Task: estimate the HSE06+BSE result for cubic double perovskite Sr2AlTaO6 (+1% biaxial strain in the (110) plane).
Answer: binding energy of the lowest direct exciton 0.678 eV and refractive index at 589 nm with excitons 2.119

Q: What does HSE06+BSE give for YNbO4 (I4_1/amd, #141)?
A: The binding energy of the lowest direct exciton is 0.829 eV, the energy of the lowest bright exciton is 5.071 eV and the refractive index at 589 nm with excitons is 2.050.